DFT results

When cubic CoSe2 in Pa-3 is calculated with DFT-r2SCAN, the permittivity at 633 nm (ε1) is 12 and the permittivity at 633 nm (ε2) is 13.
We ran DFT-r2SCAN on Ti3Ni12Si in P4/mmm and found that its permittivity at 633 nm (ε1) is -6.2 and its permittivity at 633 nm (ε2) is 40.
When Zn2Rh7Ba3 in R-3m is calculated with DFT-r2SCAN, the permittivity at 633 nm (ε1) is -5.5 and the permittivity at 633 nm (ε2) is 22.
We ran DFT-r2SCAN on IrRuNb6 in Pm-3 and found that its permittivity at 633 nm (ε1) is -4.5 and its permittivity at 633 nm (ε2) is 38.
When Zn2RuMgY4 in R-3m is calculated with DFT-r2SCAN, the permittivity at 633 nm (ε1) is 1.8 and the permittivity at 633 nm (ε2) is 17.
When Ru2SrGe2 in Fddd is calculated with DFT-r2SCAN, the permittivity at 633 nm (ε1) is 6.2 and the permittivity at 633 nm (ε2) is 14.
When Al3Pt4Sr2 in Cmce is calculated with DFT-r2SCAN, the permittivity at 633 nm (ε1) is -6.0 and the permittivity at 633 nm (ε2) is 13.
When PtRhSc2 in P4/mmm is calculated with DFT-r2SCAN, the permittivity at 633 nm (ε1) is -6.8 and the permittivity at 633 nm (ε2) is 8.4.
When IrFe4Zr5 in P4/mmm is calculated with DFT-r2SCAN, the permittivity at 633 nm (ε1) is 2.1 and the permittivity at 633 nm (ε2) is 20.
When YPd4Ge12 in Im-3 is calculated with DFT-r2SCAN, the permittivity at 633 nm (ε1) is 1.1 and the permittivity at 633 nm (ε2) is 24.
When SnZn2Ag4 in I4/mmm is calculated with DFT-r2SCAN, the permittivity at 633 nm (ε1) is -21 and the permittivity at 633 nm (ε2) is 19.
We ran DFT-r2SCAN on AlSc in Pbam and found that its permittivity at 633 nm (ε1) is -0.16 and its permittivity at 633 nm (ε2) is 23.
When GaPt2Mg4Si in P-6m2 is calculated with DFT-r2SCAN, the permittivity at 633 nm (ε1) is 4.7 and the permittivity at 633 nm (ε2) is 18.
When RuNb5Ta2 in Pbam is calculated with DFT-r2SCAN, the permittivity at 633 nm (ε1) is -4.2 and the permittivity at 633 nm (ε2) is 25.
We ran DFT-r2SCAN on AuEuP in P6_3/mmc and found that its permittivity at 633 nm (ε1) is 13 and its permittivity at 633 nm (ε2) is 10.
We ran DFT-r2SCAN on AgScGe2 in P4/mmm and found that its permittivity at 633 nm (ε1) is -9.1 and its permittivity at 633 nm (ε2) is 22.
When shandite-type Pb2Rh3Se2 is calculated with DFT-r2SCAN, the permittivity at 633 nm (ε1) is 3.1 and the permittivity at 633 nm (ε2) is 15.
We ran DFT-r2SCAN on Nb2Pd2Pt in Immm and found that its permittivity at 633 nm (ε1) is 0.34 and its permittivity at 633 nm (ε2) is 22.
We ran DFT-r2SCAN on ZnPd6Mg5 in Immm and found that its permittivity at 633 nm (ε1) is -8.8 and its permittivity at 633 nm (ε2) is 7.9.
We ran DFT-r2SCAN on W2Y3N6 in I4/mmm and found that its permittivity at 633 nm (ε1) is 3.2 and its permittivity at 633 nm (ε2) is 3.4.
We ran DFT-r2SCAN on SnNi12B5 in Immm and found that its permittivity at 633 nm (ε1) is -6.7 and its permittivity at 633 nm (ε2) is 20.
When MgInSn2 in P4/mmm is calculated with DFT-r2SCAN, the permittivity at 633 nm (ε1) is -33 and the permittivity at 633 nm (ε2) is 29.
We ran DFT-r2SCAN on RuCrVSi in F-43m and found that its permittivity at 633 nm (ε1) is 26 and its permittivity at 633 nm (ε2) is 19.
When Sc2TaPd9 in P4/mmm is calculated with DFT-r2SCAN, the permittivity at 633 nm (ε1) is 19 and the permittivity at 633 nm (ε2) is 42.